Computed values

[r2SCAN+U] V2SiO5 in Fddd, temperature: 600: r2SCAN+U BTE 4ph share of heat-carrying phonon scattering at T = 600 K = 13.1 %, r2SCAN+U BTE phonon MFP at 50% thermal conductivity accumulation at 600 K = 7.6 nm